DFT results

Within DFT-r2SCAN, CaP5 (P21/m, monoclinic) is found to have an elastic constant (C46) of -5.8 GPa.

β-ditantalum hydride was studied in DFT-r2SCAN, where its elastic constant (C44) equals 54.6 GPa, its elastic constant (C55) equals 81.5 GPa and its elastic constant (C66) equals 84.3 GPa.

Cu2Mn3Ti(PO4)6 (P1, triclinic) was studied in r2SCAN+U, where its elastic constant (C44) equals 51.0 GPa, its elastic constant (C55) equals 48.7 GPa, its elastic constant (C66) equals 43.5 GPa, its elastic constant (C14) equals 11.6 GPa, its elastic constant (C15) equals -3.3 GPa and its elastic constant (C16) equals 2.4 GPa.

Y12SnSi4S28 (P1) was studied in DFT-r2SCAN, where its elastic constant (C11) equals 114 GPa, its elastic constant (C12) equals 53.9 GPa, its elastic constant (C13) equals 43.8 GPa, its elastic constant (C22) equals 86.9 GPa, its elastic constant (C23) equals 54.8 GPa and its elastic constant (C33) equals 114 GPa.

Ba4TeSe3 (I4/mmm, tetragonal) was studied in r2SCAN+rVV10, where its elastic constant (C11) equals 89.8 GPa, its elastic constant (C12) equals 11.7 GPa, its elastic constant (C13) equals 12.1 GPa, its elastic constant (C33) equals 91.4 GPa, its elastic constant (C44) equals 14.8 GPa and its elastic constant (C66) equals 14.6 GPa.

Within DFT-r2SCAN, SrNiHfS3 (P21/m, monoclinic) is found to have an elastic constant (C46) of 0.8 GPa.

Within DFT-r2SCAN, NbNi12Sb3 (P4/mmm, tetragonal) is found to have an elastic constant (C11) of 282 GPa, an elastic constant (C12) of 145 GPa, an elastic constant (C13) of 152 GPa, an elastic constant (C33) of 261 GPa, an elastic constant (C44) of 86.6 GPa and an elastic constant (C66) of 95.1 GPa.

CuV2Te2O10 (P-1, triclinic) was studied in DFT-r2SCAN, where its elastic constant (C44) equals 60.1 GPa, its elastic constant (C55) equals 38.3 GPa, its elastic constant (C66) equals 55.8 GPa, its elastic constant (C14) equals 19.0 GPa, its elastic constant (C15) equals -5.2 GPa and its elastic constant (C16) equals 13.7 GPa.